CaPtGeSi2 (space group #107) by hybrid DFT (HSE06) => lowest optical phonon frequency at Γ (imaginary shown as negative) 104.7 cm^-1
HgAlSeBr (space group #8) by DFT-PBEsol => lowest optical phonon frequency at Γ (imaginary shown as negative) 12.61 cm^-1, mean electronic dielectric constant ε∞ 5.083, static refractive index n(0) averaged over directions 2.255
Na2SeI4 (space group #139) by SevenNet-0 (machine-learned potential) => lowest optical phonon frequency at Γ (imaginary shown as negative) -27.75 cm^-1
GaIn4As3P2 (space group #160) by SG4 => lowest optical phonon frequency at Γ (imaginary shown as negative) 30.70 cm^-1
Sr3AsBr3 (space group #221) by HISS => lowest optical phonon frequency at Γ (imaginary shown as negative) 34.79 cm^-1
Ni5CuAl4 (space group #123) by BEEF-vdW => lowest optical phonon frequency at Γ (imaginary shown as negative) 95.62 cm^-1
Fr2ZnTe2 (space group Ibam) by DFT-PBEsol => lowest optical phonon frequency at Γ (imaginary shown as negative) 30.00 cm^-1, mean electronic dielectric constant ε∞ 5.249, static refractive index n(0) averaged over directions 2.291
CsF3 (space group #166) by PET-MAD-S 1.6 (machine-learned potential) => lowest optical phonon frequency at Γ (imaginary shown as negative) 100.2 cm^-1